First-principles data

CdBeS₂ [P4̄m2]
functional: DFT-r2SCAN
unit-cell volume: 77.32 Å³
number of atoms in the cell: 4
volume per atom: 19.33 Å³

WC-type NbN [P6̄m2]
functional: DFT-r2SCAN
unit-cell volume (Z = 1): 22.17 Å³
volume per atom: 11.09 Å³

Hf₆CN [P3̄1c]
functional: DFT-r2SCAN
unit-cell volume (Z = 2): 283.2 Å³
volume per atom: 17.70 Å³

hexagonal LiO
functional: DFT-PBEsol
unit-cell volume (8 atoms): 63.93 Å³